{"compound": "tetragonal Ti4Nb4Ir", "space_group": "I4/mmm", "system": "Ir-193 Moessbauer spectrometry", "method": "DFT-r2SCAN", "isomer shift against Ir metal (Ir) [mm/s]": 1.50}
{"compound": "Y2NbIr3", "space_group": "P63/mmc", "system": "193Ir Mössbauer spectrum", "method": "DFT-r2SCAN", "isomer shift against Ir metal (Ir) [mm/s]": 1.28}